Formula	Space group	Functional	Remark	Result
La2NiRuO6	P21/c	PBE+U	-	magnetic moment 0.00 μB per formula unit
rhombohedral Ba3Mn2O8	R-3m	r2SCAN+U	-	magnetic moment 0.00 μB per formula unit
cubic Bi2Ru2O7	Fd-3m	r²SCAN	-	magnetic moment 0.00 μB per formula unit
cubic V2CoMg	F-43m	WC	another spin order may be lower	net moment per formula unit 2.83 μB
monoclinic Si3O6At	C2/m	r2SCAN+rVV10	-	total spin moment 0.00 μB/formula unit
V2Co3Pt	C2	SOGGA11	another spin order may be lower	total magnetization per formula unit 1.95 Bohr magnetons
tetragonal MgCdSi2P4	I-4	r²SCAN	-	net moment 0.00 μB/formula unit
trigonal VW2MoS8	P3m1	GGA-PBE	another spin order may be lower	total magnetic moment per formula unit 0.73 μB